Computed values

Crystal & Symmetry & Method & Result \\
\hline
Ag$_6$MgSn & P4/mmm, no. 123 & r²SCAN & number of 4d electrons per silver atom in filled states 9.9; DOS-weighted average of E − E$_F$ over occupied Ag 4d states -5.16 eV; number of 5s electrons per tin atom in filled states 1.7; DOS-weighted average of E − E$_F$ over occupied Sn 5s states -7.63 eV; number of 5p electrons per tin atom in filled states 3.3; DOS-weighted average of E − E$_F$ over occupied Sn 5p states -3.40 eV \\
O$_7$P$_2$Sb & P2$_1$, no. 4 & r²SCAN & number of 2p electrons per oxygen atom in filled states 4.8; occupied O 2p band centre relative to the VBM -5.16 eV \\
CsYZnTe2Se & Cmcm & r2SCAN+rVV10 & number of 5p electrons per cesium atom in filled states 6.0; occupied Cs 5p band centre relative to the VBM -8.43 eV; number of 4d electrons per yttrium atom in filled states 1.9; number of 3d electrons per zinc atom in filled states 10; occupied Zn 3d band centre relative to the VBM -6.89 eV; number of 5s electrons per tellurium atom in filled states 1.8 \\
AgAsO$_2$ & C2, no. 5 & r²SCAN & number of 2p electrons per oxygen atom in filled states 5.0; occupied O 2p band centre relative to the VBM -3.95 eV \\